DFT results

ZnCaSi2N4 (#82) / r2SCAN / elastic constant (C16) 3.3 GPa
La2PtGe (P21/m) / r2SCAN / elastic constant (C46) 0.4 GPa
Ba4Au3In (Pmm2) / r2SCAN / elastic constant (C11) 37.8 GPa / elastic constant (C12) 25.8 GPa / elastic constant (C13) 22.3 GPa / elastic constant (C22) 47.9 GPa / elastic constant (C23) 21.8 GPa / elastic constant (C33) 40.9 GPa
C13H7Cl3O2 (#2) / r2SCAN+rVV10 / elastic constant (C24) -2.9 GPa / elastic constant (C25) -0.4 GPa / elastic constant (C26) 1.0 GPa / elastic constant (C34) 4.0 GPa / elastic constant (C35) -2.6 GPa / elastic constant (C36) -2.2 GPa
CuLaSrS3 (#62) / r2SCAN / elastic constant (C44) 40.4 GPa / elastic constant (C55) 43.6 GPa / elastic constant (C66) 32.9 GPa
Mn2CoSr4O9 (#1) / r2SCAN+U / elastic constant (C11) 285 GPa / elastic constant (C12) 59.9 GPa / elastic constant (C13) 59.4 GPa / elastic constant (C22) 199 GPa / elastic constant (C23) 76.3 GPa / elastic constant (C33) 199 GPa
Y3Ba2Te6 (#12) / r2SCAN+rVV10 / elastic constant (C44) 28.8 GPa / elastic constant (C55) 29.5 GPa / elastic constant (C66) 23.1 GPa / elastic constant (C15) -14.4 GPa / elastic constant (C25) 12.8 GPa / elastic constant (C35) -0.9 GPa
V3O5F (P21) / r2SCAN+U / elastic constant (C44) 118 GPa / elastic constant (C55) 89.5 GPa / elastic constant (C66) 135 GPa / elastic constant (C15) 34.6 GPa / elastic constant (C25) -8.4 GPa / elastic constant (C35) 10.4 GPa
ZnCoF4 (C2/c) / r2SCAN+U / elastic constant (C46) 4.2 GPa
TaHfC2 (#166) / r2SCAN / elastic constant (C11) 579 GPa / elastic constant (C12) 140 GPa / elastic constant (C13) 162 GPa / elastic constant (C33) 556 GPa / elastic constant (C44) 237 GPa / elastic constant (C14) 28.9 GPa
Ni5YGe3 (#62) / r2SCAN / elastic constant (C44) 89.4 GPa / elastic constant (C55) 53.7 GPa / elastic constant (C66) 48.2 GPa
AuMg4 (#87) / r2SCAN (remark: elastically unstable) / elastic constant (C11) 64.6 GPa / elastic constant (C12) 24.3 GPa / elastic constant (C13) 50.6 GPa / elastic constant (C33) 73.2 GPa / elastic constant (C44) 45.2 GPa / elastic constant (C66) 19.9 GPa
Zn2PdCa2 (#71) / r2SCAN / elastic constant (C44) 17.2 GPa / elastic constant (C55) 15.6 GPa / elastic constant (C66) 41.0 GPa
In3Mg3Ba (#59) / r2SCAN / elastic constant (C11) 80.4 GPa / elastic constant (C12) 28.6 GPa / elastic constant (C13) 20.5 GPa / elastic constant (C22) 56.2 GPa / elastic constant (C23) 18.7 GPa / elastic constant (C33) 84.2 GPa
VPtS2 (#194) / r2SCAN / elastic constant (C11) 196 GPa / elastic constant (C12) 73.1 GPa / elastic constant (C13) 78.2 GPa / elastic constant (C33) 583 GPa / elastic constant (C44) 57.0 GPa
PdSr2BaO5 (#71) / r2SCAN / elastic constant (C11) 261 GPa / elastic constant (C12) 41.3 GPa / elastic constant (C13) 54.1 GPa / elastic constant (C22) 196 GPa / elastic constant (C23) 69.2 GPa / elastic constant (C33) 221 GPa
Co3Pd3Pt2 (Cmmm) / r2SCAN / elastic constant (C44) 128 GPa / elastic constant (C55) 119 GPa / elastic constant (C66) 99.4 GPa
Al5Pd4Co (#123) / r2SCAN / elastic constant (C11) 230 GPa / elastic constant (C12) 141 GPa / elastic constant (C13) 144 GPa / elastic constant (C33) 229 GPa / elastic constant (C44) 99.5 GPa / elastic constant (C66) 98.9 GPa
Al2Ca3Ge3 (#62) / r2SCAN / elastic constant (C44) 55.4 GPa / elastic constant (C55) 38.9 GPa / elastic constant (C66) 50.5 GPa
YLa2P2 (#127) / r2SCAN+rVV10 / elastic constant (C11) 127 GPa / elastic constant (C12) 57.5 GPa / elastic constant (C13) 43.1 GPa / elastic constant (C33) 129 GPa / elastic constant (C44) 45.2 GPa / elastic constant (C66) 44.1 GPa
C20H16N2O2 (#2) / r2SCAN+rVV10 / elastic constant (C11) 28.1 GPa / elastic constant (C12) 11.6 GPa / elastic constant (C13) 18.5 GPa / elastic constant (C22) 22.6 GPa / elastic constant (C23) 12.4 GPa / elastic constant (C33) 27.9 GPa
Ga5MgCa6 (#65) / r2SCAN / elastic constant (C55) 43.3 GPa / elastic constant (C66) 11.2 GPa
Au4Sr3P2 (#12) / r2SCAN / elastic constant (C44) 32.7 GPa / elastic constant (C55) 40.1 GPa / elastic constant (C66) 30.9 GPa / elastic constant (C15) -14.1 GPa / elastic constant (C25) -15.0 GPa / elastic constant (C35) -15.1 GPa
In7Mg12Ca2 (#147) / r2SCAN / elastic constant (C15) 1.4 GPa